Computed values

Within r²SCAN+rVV10, monoclinic C14H16Ag2F6N6O8S2 (C2/m) is found to have a mean Bader basin volume V_Bader of F of 15.9 Å³.
tetragonal AsCuNa2S4 (I-4) was studied in r2SCAN meta-GGA, where its mean Bader basin volume V_Bader of Na equals 10.5 Å³, its mean Bader basin volume V_Bader of Cu equals 14.3 Å³, its mean Bader basin volume V_Bader of As equals 14.8 Å³ and its mean Bader basin volume V_Bader of S equals 31.8 Å³.
trigonal Ag3Se3Y (P-31m) was studied in r2SCAN meta-GGA, where its mean Bader basin volume V_Bader of Ag equals 20.5 Å³, its mean Bader basin volume V_Bader of Y equals 15.3 Å³ and its mean Bader basin volume V_Bader of Se equals 29.6 Å³.
rhombohedral KNpTe2 (R-3m) was studied in r²SCAN+rVV10, where its mean Bader basin volume V_Bader of K equals 22.4 Å³, its mean Bader basin volume V_Bader of Np equals 24.1 Å³ and its mean Bader basin volume V_Bader of Te equals 50.4 Å³.